First-principles data

At the r2SCAN+SOC level, Cu2GeSTe3Zn (#8) (remark: The undoped crystal's own electrons and holes change the coefficient by 10 μV/K or more up to 10¹⁹ per cm³ at 300 K, up to 10²⁰ at 600 K and up to 10²⁰ at 900 K, and the second set's often at heavier doping and lower temperature too. Those values, of which some even have their sign reversed, hang on the overlap, and on giving electrons and holes the same relaxation time. r2SCAN can close a real gap. HSE06 gives these bands a gap of 0.41 eV) shows an intrinsic carrier conc. (T = 300 K) of 1.2e+19 per cm³, an intrinsic carrier conc. (T = 600 K) of 2.6e+19 per cm³ and an intrinsic carrier conc. (T = 900 K) of 5.4e+19 per cm³.